r2SCAN+rVV10 shifted to the HSE06 gap predicts that Cr1 O6 Pd2 [No. 2] has a calculated offset of the absorption onset above the band gap of 0.66 eV, a direct absorption edge (α = 10 μm⁻¹) of 2.20 eV, a direct contribution to the absorption coefficient at 589 nm of 0.00 per μm and an ideal solar cell efficiency for a 0.5 μm thick absorber with direct absorption only of 12.1 %.
r2SCAN+rVV10 shifted to the HSE06 gap predicts that Fr3 Pa1 S4 [No. 65] has a calculated offset of the absorption onset above the band gap of 0.71 eV, a direct absorption edge (α = 10 μm⁻¹) of 3.33 eV, a direct contribution to the absorption coefficient at 589 nm of 0.00 per μm and an ideal solar cell efficiency for a 0.5 μm thick absorber with direct absorption only of 3.7 %.
r2SCAN+U shifted to the HSE06 gap gives double perovskite Sr₂CrOsO₆ [No. 148] a calculated offset of the absorption onset above the band gap of 0.95 eV, a direct absorption edge (α = 10 μm⁻¹) of 3.40 eV, a direct contribution to the absorption coefficient at 589 nm of 0.00 per μm and an ideal solar cell efficiency for a 0.5 μm thick absorber with direct absorption only of 2.3 %.
r2SCAN shifted to the HSE06 gap predicts that Cl6 Cu1 Na2 Rh1 [No. 146] has a calculated offset of the absorption onset above the band gap of 0.31 eV, a direct absorption edge (α = 10 μm⁻¹) of 2.27 eV, a direct contribution to the absorption coefficient at 589 nm of 0.00 per μm and an ideal solar cell efficiency for a 0.5 μm thick absorber with direct absorption only of 14.8 %.
r2SCAN+rVV10 shifted to the HSE06 gap gives SrSnOTe [Pnma] a calculated offset of the absorption onset above the band gap of 0.35 eV, a direct absorption edge (α = 10 μm⁻¹) of 2.27 eV, a direct contribution to the absorption coefficient at 589 nm of 4.3 per μm and an ideal solar cell efficiency for a 0.5 μm thick absorber with direct absorption only of 20.7 %.
r2SCAN shifted to the HSE06 gap predicts that Chevrel-phase MgMo₃Se₄ [No. 2] has a calculated offset of the absorption onset above the band gap of 0.13 eV, a direct absorption edge (α = 10 μm⁻¹) of 2.14 eV, a direct contribution to the absorption coefficient at 589 nm of 6.8 per μm and an ideal solar cell efficiency for a 0.5 μm thick absorber with direct absorption only of 19.9 %.
r2SCAN+rVV10 shifted to the HSE06 gap gives Ac2SnCl2 [P-3m1] a calculated offset of the absorption onset above the band gap of 0.24 eV, a direct absorption edge (α = 10 μm⁻¹) of 1.34 eV, a direct contribution to the absorption coefficient at 589 nm of 29 per μm and an ideal solar cell efficiency for a 0.5 μm thick absorber with direct absorption only of 23.9 %.
r2SCAN+U shifted to the HSE06 gap gives Ni2 O6 Pa1 Tl3 [No. 12] a calculated offset of the absorption onset above the band gap of 0.48 eV, a direct absorption edge (α = 10 μm⁻¹) of 2.16 eV, a direct contribution to the absorption coefficient at 589 nm of 7.6 per μm and an ideal solar cell efficiency for a 0.5 μm thick absorber with direct absorption only of 19.8 %.
r2SCAN+rVV10 shifted to the HSE06 gap predicts that Lu1 Se2 Tl1 [No. 166] has a calculated offset of the absorption onset above the band gap of 1.53 eV, a direct absorption edge (α = 10 μm⁻¹) of 3.43 eV, a direct contribution to the absorption coefficient at 589 nm of 0.00 per μm and an ideal solar cell efficiency for a 0.5 μm thick absorber with direct absorption only of 2.8 %.
r2SCAN shifted to the HSE06 gap predicts that O12 Ta1 Y6 [No. 148] has a calculated offset of the absorption onset above the band gap of 0.04 eV, a direct absorption edge (α = 10 μm⁻¹) of 1.82 eV and an ideal solar cell efficiency for a 0.5 μm thick absorber with direct absorption only of 27.6 %.
r2SCAN+rVV10 shifted to the HSE06 gap predicts that Bi1 Cu1 P2 Se6 [No. 163] has a calculated offset of the absorption onset above the band gap of 0.12 eV, a direct absorption edge (α = 10 μm⁻¹) of 2.14 eV, a direct contribution to the absorption coefficient at 589 nm of 7.9 per μm and an ideal solar cell efficiency for a 0.5 μm thick absorber with direct absorption only of 24.4 %.
r2SCAN+rVV10 shifted to the HSE06 gap predicts that C₁₄H₂₆N₄ [No. 2] has a calculated offset of the absorption onset above the band gap of 0.12 eV, a direct absorption edge (α = 10 μm⁻¹) of 3.50 eV, a direct contribution to the absorption coefficient at 589 nm of 0.00 per μm and an ideal solar cell efficiency for a 0.5 μm thick absorber with direct absorption only of 1.2 %.
r2SCAN+rVV10 shifted to the HSE06 gap predicts that Mn1 Rb1 Sc1 Se3 [No. 63] has a calculated offset of the absorption onset above the band gap of 0.18 eV, a direct absorption edge (α = 10 μm⁻¹) of 2.87 eV, a direct contribution to the absorption coefficient at 589 nm of 0.00 per μm and an ideal solar cell efficiency for a 0.5 μm thick absorber with direct absorption only of 8.0 %.
r2SCAN shifted to the HSE06 gap gives FrRb2PtO4 [Immm] a calculated offset of the absorption onset above the band gap of 0.06 eV, a direct absorption edge (α = 10 μm⁻¹) of 2.42 eV, a direct contribution to the absorption coefficient at 589 nm of 0.00 per μm and an ideal solar cell efficiency for a 0.5 μm thick absorber with direct absorption only of 13.1 %.
r2SCAN+U+rVV10 shifted to the HSE06 gap gives Br8 Ge2 Mn1 Tl1 [No. 2] a calculated offset of the absorption onset above the band gap of 0.13 eV, a direct absorption edge (α = 10 μm⁻¹) of 1.21 eV, a direct contribution to the absorption coefficient at 589 nm of 7.1 per μm and an ideal solar cell efficiency for a 0.5 μm thick absorber with direct absorption only of 24.5 %.
r2SCAN shifted to the HSE06 gap gives Ca1 H6 Mn1 Zn1 [No. 194] a calculated offset of the absorption onset above the band gap of 0.28 eV, a direct absorption edge (α = 10 μm⁻¹) of 2.20 eV, a direct contribution to the absorption coefficient at 589 nm of 6.3 per μm and an ideal solar cell efficiency for a 0.5 μm thick absorber with direct absorption only of 21.2 %.
r2SCAN+U+rVV10 shifted to the HSE06 gap predicts that Hg1 I6 Mn1 Na2 [No. 146] has a calculated offset of the absorption onset above the band gap of 0.10 eV, a direct absorption edge (α = 10 μm⁻¹) of 3.04 eV, a direct contribution to the absorption coefficient at 589 nm of 0.00 per μm and an ideal solar cell efficiency for a 0.5 μm thick absorber with direct absorption only of 8.4 %.
r2SCAN shifted to the HSE06 gap predicts that C1 Cl14 Zr6 [No. 64] has a calculated offset of the absorption onset above the band gap of 0.07 eV, a direct absorption edge (α = 10 μm⁻¹) of 2.12 eV, a direct contribution to the absorption coefficient at 589 nm of 8.5 per μm and an ideal solar cell efficiency for a 0.5 μm thick absorber with direct absorption only of 18.7 %.
r2SCAN+rVV10 shifted to the HSE06 gap gives Cs2ReO2Cl4 [I4/mmm] a calculated offset of the absorption onset above the band gap of 0.08 eV, a direct absorption edge (α = 10 μm⁻¹) of 2.54 eV, a direct contribution to the absorption coefficient at 589 nm of 0.00 per μm and an ideal solar cell efficiency for a 0.5 μm thick absorber with direct absorption only of 4.6 %.
r2SCAN shifted to the HSE06 gap + SOC gives N2 Po1 Th2 [No. 139] a calculated offset of the absorption onset above the band gap of 0.23 eV, a direct absorption edge (α = 10 μm⁻¹) of 2.35 eV, a direct contribution to the absorption coefficient at 589 nm of 7.0 per μm and an ideal solar cell efficiency for a 0.5 μm thick absorber with direct absorption only of 26.3 %.
r2SCAN+rVV10 shifted to the HSE06 gap predicts that Cl4 F2 Os1 Tl2 [No. 12] has a calculated offset of the absorption onset above the band gap of 0.06 eV, a direct absorption edge (α = 10 μm⁻¹) of 3.05 eV, a direct contribution to the absorption coefficient at 589 nm of 0.00 per μm and an ideal solar cell efficiency for a 0.5 μm thick absorber with direct absorption only of 11.8 %.
r2SCAN+rVV10 shifted to the HSE06 gap gives C₁₁H₁₂N₄O₇S [No. 1] a calculated offset of the absorption onset above the band gap of 0.08 eV, a direct absorption edge (α = 10 μm⁻¹) of 2.84 eV, a direct contribution to the absorption coefficient at 589 nm of 0.00 per μm and an ideal solar cell efficiency for a 0.5 μm thick absorber with direct absorption only of 9.1 %.
r2SCAN+rVV10 shifted to the HSE06 gap predicts that BaSrSn2Se4 [P2/m] has a calculated offset of the absorption onset above the band gap of 0.50 eV, a direct absorption edge (α = 10 μm⁻¹) of 2.72 eV, a direct contribution to the absorption coefficient at 589 nm of 1.2 per μm and an ideal solar cell efficiency for a 0.5 μm thick absorber with direct absorption only of 19.1 %.
r2SCAN+rVV10 shifted to the HSE06 gap gives K2RaSnPo4 [I-42m] a calculated offset of the absorption onset above the band gap of 0.62 eV, a direct absorption edge (α = 10 μm⁻¹) of 2.04 eV, a direct contribution to the absorption coefficient at 589 nm of 20 per μm and an ideal solar cell efficiency for a 0.5 μm thick absorber with direct absorption only of 17.2 %.